Q: What does r2SCAN+D4 give for tetragonal γ-LiAlO2?
A: The heat of formation is -2.98 eV/atom.
As measured, LiAlO2 (P41212) has a formation enthalpy of -1188.7 kJ/mol, or -3.0799 eV/atom (γ, 298.15 K, solution calorimetry).